DFT results

1. monoclinic As2Se3 (P21/c): r2SCAN+rVV10 unit cell volume (Z = 4) 523.0 Å³, volume per atom 26.15 Å³